HSE06 hybrid DFT run on Ca4AsNTe [Cmcm] finished: optical permittivity ε_opt = 6.73, refractive index = 2.59, refractive index anisotropy (Δn) = 0.081, reflectance in the transparent region below the gap = 0.197, high-frequency polarizability α∞ = 26.7 Å³ per formula unit
r2SCAN meta-GGA run on amorphous HfO2 with a crystalline Ta3MoC4 metal gate (remark: a learned potential made the glass) finished: work function of the separated electrode = 3.733 eV, work of separation W_sep without relaxation = 1.829 J m-2
r²SCAN with spin–orbit coupling run on cubic NiAs2, valence-band holes (remark: The undoped crystal's own electrons and holes change the coefficient by 10 μV/K or more up to 10²¹ per cm³ at 300 K, up to 10²¹ at 600 K and up to 10²¹ at 900 K, and the second set's often at heavier doping and lower temperature too. Those values hang on the overlap, and on giving electrons and holes the same relaxation time. r2SCAN can close a real gap. HSE06 gives these bands no gap) finished: thermoelectric power at room temperature and a carrier density of 1e+18 cm⁻³ = 28 uV/K, thermoelectric power at room temperature and a carrier density of 1e+19 cm⁻³ = 28 uV/K, thermoelectric power at room temperature and a carrier density of 1e+20 cm⁻³ = 28 uV/K, thermoelectric power at room temperature and a carrier density of 1e+21 cm⁻³ = 30 uV/K
r²SCAN+rVV10 run on ordered Cd0.5Zn0.5Te [Cm] (remark: without LO-TO splitting) finished: highest optical phonon frequency at Γ = 180 cm^-1
r²SCAN with spin–orbit coupling run on InTaP2O8 [C2/m], n-type conduction finished: thermoelectric power at 900 K and a carrier density of 1e+18 cm⁻³ = -748 uV/K, thermoelectric power at 900 K and a carrier density of 1e+19 cm⁻³ = -550 uV/K, thermoelectric power at 900 K and a carrier density of 1e+20 cm⁻³ = -352 uV/K, thermoelectric power at 900 K and a carrier density of 1e+21 cm⁻³ = -158 uV/K
r²SCAN with HSE06 band edges run on MgSr2H6 [P-3m1], Mg on the Sr site (Mg(Sr)) finished: ZPL for capture of a valence-band hole (initial charge state -1) = 3.36 eV, reorganization energy for hole capture by the q = -1 defect = 1.37 eV, average vibrational quantum for hole capture by a center of charge -1 = 63 meV, lower-bound estimate of the Huang–Rhys parameter S for hole trapping in charge state -1 = 21.9, classical barrier ΔEb for non-radiative hole capture in the -1 charge state = 0.71 eV, PL band maximum ħω_max for radiative capture of a VBM hole in charge state -1 = 1.98 eV
r²SCAN+rVV10 run on Y4SiSbSe2 [P2/m] finished: main component Vzz of the EFG tensor at Si = 0.30 ×10²¹ V/m², Si-site field-gradient asymmetry parameter = 0.03, main component Vzz of the EFG tensor at Sb = 2.02 ×10²¹ V/m², Sb-site field-gradient asymmetry parameter = 0.49, modulus of the antimony nuclear quadrupole coupling e²Qq/h = 26.5 MHz, position of the highest-frequency peak in the antimony NQR spectrum = 7.63 MHz
r²SCAN+D3(BJ) run on Cd2MgS3 [Cmc21] finished: V/N = 24.1 Å3/atom
DSH run on AlN [R3m], +1.6% uniaxial strain along [0001] finished: computed energy gap = 6.27 eV; vs experiment: unstrained AlN (wurtzite, P63mc): band gap = 6.2 eV (298 K)
r²SCAN+U run on CrMnMg14O16 [Pmmm] finished: main component Vzz of the EFG tensor at Mn = -2.53 ×10²¹ V/m², Mn-site field-gradient asymmetry parameter = 0.12, modulus of the manganese nuclear quadrupole coupling e²Qq/h = 20.2 MHz, position of the highest-frequency peak in the manganese NQR spectrum = 6.03 MHz, main component Vzz of the EFG tensor at Cr = -7.57 ×10²¹ V/m², Cr-site field-gradient asymmetry parameter = 0.90
DFT (PBEsol) run on WLa4Se2S [Fmmm] finished: V/N = 26.7 Å3/atom
r²SCAN with spin–orbit coupling run on triclinic CaSi2O5, n-type conduction finished: thermoelectric power at 900 K and a carrier density of 1e+18 cm⁻³ = -540 uV/K, thermoelectric power at 900 K and a carrier density of 1e+19 cm⁻³ = -343 uV/K, thermoelectric power at 900 K and a carrier density of 1e+20 cm⁻³ = -161 uV/K
r2SCAN meta-GGA run on beta-B2O3 finished: self-trapping energy of the hole polaron = 1.016 eV, separation between the STH level and the top of the valence band = 2.67 eV
r2SCAN meta-GGA run on InKO2 [P63/mmc], -1% biaxial strain in the (11-20) plane finished: softest optical mode frequency at q = 0 (negative if unstable) = 56.62 cm^-1, ε∞ (isotropic average) = 3.602, isotropically averaged refractive index n(λ → ∞) = 1.898
r²SCAN+rVV10 run on V2B3 (010) grown on ZnTe (110) (remark: this method failed a lab check: work of separation) finished: W_sep = 2.01 J m-2
r²SCAN+rVV10 run on EuKSiSe4 [P21/m] finished: average atomic basin volume of potassium from Bader analysis = 21.4 Å3, average atomic basin volume of europium from Bader analysis = 19.5 Å3, average atomic basin volume of silicon from Bader analysis = 8.0 Å3, average atomic basin volume of selenium from Bader analysis = 36.0 Å3